At the PBEsol level, MoWSi (Pmmn, no. 59) shows a bulk modulus of 257 GPa.

According to r²SCAN, ScV2 (I4/mmm) has a reflectance (450 nm) of 54 %, a reflectance (550 nm) of 52 %, a reflectance (633 nm) of 51 % and a reflectance (650 nm) of 50 %.

At the r²SCAN level, a (100)-oriented Ir$_2$NbTi surface (P4/mmm, no. 123) (terminated by half a layer of Ir, with TiNb beneath) shows a work function of 4.20 eV.

According to r2SCAN+rVV10 shifted to the HSE06 gap, SrB2O(OH)6·2H2O (P-1) has a refractive index at 589 nm (at 41° from c) of 1.53, a refractive index at 589 nm (at 13° from b) of 1.54 and a refractive index at 589 nm (at 15° from a) of 1.55.

At the r2SCAN+rVV10 level, Fe$_2$Mg$_2$Se$_5$ (Pbcm, no. 57) shows a largest atomic moment of 3.06 μB, a magnetisation of 0.00 T, a size of the spin polarisation at Fermi level of 0.00 % and a lead of parallel spins over the best other order of -407 meV per magnetic atom.

According to r²SCAN, Zn$_6$Ag$_6$Mg (R-3, no. 148) has a density of 8.54 g/cm³, an energy above competing phases of 44 meV/atom, a cohesive energy of 2.16 eV/atom and a states at Fermi level of 0.28 per eV per atom.

According to r²SCAN, Ta3S4 (C2/m) has a plasma frequency of 2.45 eV, a rms Fermi velocity of 3.10 ×10⁵ m/s, a resistivity times mean free path of 27.5 ×10⁻¹⁶ Ω m², a lowest plasma frequency of 1.54 eV, a highest plasma frequency of 3.32 eV and a resistivity times mean free path along best axis of 15.6 ×10⁻¹⁶ Ω m².

At the r2SCAN shifted to the HSE06 gap level, Nb$_2$RbPS$_{10}$ (Pc, no. 7) shows a calculated onset above band gap of 0.01 eV, an onset of direct absorption at 10 per μm of 3.27 eV, a direct absorption at 589 nm of 0.00 per μm and an efficiency of an ideal solar cell 0.5 μm thick by direct absorption of 10.7 %.

According to r²SCAN, CsAuS$_2$O$_8$ (P2$_1$/c, no. 14) has a distance to the next valence band of 0.00 eV.

At the r²SCAN level, ditungsten nitride (W$_2$N) (P6$_3$/mmc, no. 194) shows a lowest optical phonon at the zone centre (negative if imaginary) of 37.78 cm⁻¹.

At the r²SCAN level, CaTe$_2$ (I4/mcm, no. 140) (remark: doubtful: differences from other cells or methods may come from unequal k-meshes, smearings or other settings) shows a mean linear thermal expansion coefficient at 300 K of 18.75 10⁻⁶/K, a thermal expansion coefficient across the c axis at 300 K of 11.45 10⁻⁶/K, a thermal expansion coefficient along the c axis at 300 K of 33.34 10⁻⁶/K and a mean Grüneisen parameter at 300 K of 1.674.

According to r²SCAN, Al$_6$PdLa$_2$Si$_4$ (R-3m, no. 166) has a resistivity times mean free path along worst axis of 74.1 ×10⁻¹⁶ Ω m².

At the r2SCAN+U level, PdCuCaF$_6$ (P4$_2$nm, no. 102) shows an energy above hull of 68 meV/atom and a density of 4.40 g/cm³.

At the LDA level, $\mathrm{V_{Si}}^{×}$ (site 4 of 7) in Si$_{13}$C (Imm2, no. 44) (supercell of 28 atoms, under carbon-rich conditions) (remark: doubtful: it includes the strain energy of another functional's geometry) shows a formation energy of 3.39 eV.

At the r²SCAN level, MgAu5Ge (P4/mmm) shows a field gradient Vzz (Mg) of 0.18 ×10²¹ V/m², a field gradient's asymmetry (Mg) of 0.00, a quadrupole coupling size (Mg) of 0.842 MHz, a highest NQR line (Mg) of 0.253 MHz, a field gradient Vzz (Ge) of 3.27 ×10²¹ V/m² and a field gradient's asymmetry (Ge) of 0.00.

At the r²SCAN level, Ni$_3$Ba$_4$C$_5$ (C2/m, no. 12) shows a plasma frequency of 1.36 eV, a rms Fermi velocity of 2.11 ×10⁵ m/s, a resistivity times mean free path of 62.6 ×10⁻¹⁶ Ω m², a lowest plasma frequency of 0.70 eV, a highest plasma frequency of 1.83 eV and a resistivity times mean free path along best axis of 37.5 ×10⁻¹⁶ Ω m².